{"compound": "Ru₅Si₃Zr₂", "space_group": "Cmc2₁", "method": "PBEsol+DMFT at 600 K with a fixed double counting", "magnetic ions' share of the states at the poorer edge of the gap by DMFT, taken as 0 if there is no gap or a wide band sets it [%]": 0.00}